| Compound | Space group | Method | Cell volume V [Å³] | Number of atoms in the cell |
|---|---|---|---|---|
| NaGeP | P63mc | PBEsol | 128.3 | 6 |